Simulation summary

Compound & Space group & Case & Theory & Remark & Result \\
\hline
PaBr4 & I41/amd & - & r2SCAN+rVV10 & - & rate of change of the band gap with pressure -12.5 meV/GPa; computed change in band gap per unit volumetric strain 0.41 eV; computed volume deformation potential of the minimum direct band gap 0.33 eV; slope of ln(magnetic moment) vs. ln(volume) 0.16; bulk modulus of elasticity 33.0 GPa \\
Fm-3m K2SiF6(111) on R-3 In6WO12(0001) & - & - & r2SCAN+rVV10 with HSE06 band edges & - & valence band offset (K$_2$SiF$_6$ relative to In$_6$WO$_{12}$) -2.14 eV; conduction band offset (K$_2$SiF$_6$ relative to In$_6$WO$_{12}$) 4.34 eV \\
GdBr2Cl & C2/m & - & r2SCAN+rVV10 & - & cell volume per atom 34.2 Å³/atom \\
titanium tin oxide TiSnO$_3$ & I4/m, #87 & Va$_{\mathrm{O}}$, site 8h at 0.05 0.76 0 & r2SCAN+rVV10 with HSE06 band edges & further charges may be stable; By its imaginary polar vibration the perfect crystal would distort at 0 K, and these numbers are for the undistorted form & zero-phonon line for hole capture in charge state +1 1.60 eV; relaxation energy E$_{rel}$ (hole capture, initial charge +1) 0.75 eV; average phonon energy ⟨ħω⟩ for hole trapping at a defect of charge +1 67 meV; lower bound on the Huang–Rhys factor S for hole capture in charge state +1 11.2; classical nonradiative hole-trapping barrier (defect charge +1 before capture) 0.24 eV; emission maximum assuming radiative hole capture by a center of charge +1 0.85 eV \\